According to r2SCAN, from the optical spectrum, YZr2Sn in Cmcm, no. 63 has an ω_p,intra of 1.93 eV.
According to r2SCAN+rVV10, from the optical spectrum, La8Mg2P3S6 in P-3m1, no. 164 has an ω_p,intra of 3.24 eV.
At the r2SCAN+rVV10, from the optical spectrum level, Ba4SnSb in I4mm shows an ω_p,intra of 1.58 eV.
According to r2SCAN, from the optical spectrum, Mg3Au2In in Pmc2_1, no. 26 has an ω_p,intra of 5.97 eV.
According to r2SCAN, from the optical spectrum, Cs8Sb in I4/m, no. 87 has an ω_p,intra of 1.78 eV.
According to r2SCAN, from the optical spectrum, NbNiB2 in Pnma, no. 62 has an ω_p,intra of 2.99 eV.
At the r2SCAN, from the optical spectrum level, TlIn in I41md shows an ω_p,intra of 7.76 eV.
At the r2SCAN, from the optical spectrum level, M6C-type W3Fe3C shows an ω_p,intra of 2.60 eV.
At the r2SCAN, from the optical spectrum level, Ir3Se8 in R-3, no. 148 shows an ω_p,intra of 2.30 eV.